DFT results

With r²SCAN, we obtain for Ga2SrBaF10 [Imm2] (remark: doubtful) a cell volume V of 439.2 Å³ and a number of formula units Z of 2.

With r²SCAN, we obtain for U2CoS5 [C2/c] a cell volume V (32 atoms) of 631.7 Å³.

With MACE-MPA-0 (machine-learned potential), we obtain for SrRuO3 (SRO) [I4/mcm] a cell volume V of 251.0 Å³ and a number of formula units Z of 4.

With PBE+D3(BJ), we obtain for MgCdS2 [P3m1] (remark: doubtful: the cell isn't fully relaxed) a cell volume V of 192.3 Å³, a number of atoms in the cell of 8 and a volume per atom of 24.04 Å³.

With r²SCAN, we obtain for AgCo [Pm-3m] a cell volume V (Z = 1) of 28.97 Å³ and a volume per atom of 14.48 Å³.

With r2SCAN+rVV10, we obtain for Cs5S2Cl [Pna2_1] a cell volume V of 1268 Å³ and a number of atoms in the cell of 32.

Calculations on NiAgCu4 [R-3m] with vdW-DF-cx (remark: doubtful: it relaxed to a cell whose proportions differ from the given one's by over 8%) yield a cell volume V (hexagonal axes, Z = 3) of 262.1 Å³ and a volume per atom of 14.56 Å³.

Calculations on Be3Mg2S2Se3 [R3m] with r²SCAN yield a cell volume V (hexagonal axes, 30 atoms) of 580.7 Å³ and a volume per atom of 19.36 Å³.

Calculations on VZrHf4N4 [Cm] with GGA-PBEsol yield a cell volume V of 262.3 Å³ and a number of formula units Z of 2.

Calculations on PtSnS2Se2 [C2/m] with PBE+D3(BJ) yield a cell volume V (Z = 2) of 253.9 Å³.

With r2SCAN+rVV10, we obtain for CsLiHfO3 [Cmcm] a cell volume V of 370.6 Å³ and a number of atoms in the cell of 24.

With PET-MAD-S 1.6 (machine-learned potential), we obtain for BiAu [Fddd] a cell volume V (32 atoms) of 794.2 Å³ and a volume per atom of 24.82 Å³.